Simulation summary

crystal, space group, theory, electron effective mass m* [m_e]
BaSrAl4O8 (barium strontium aluminum oxide), "Imm2, no. 44", r2SCAN, 0.43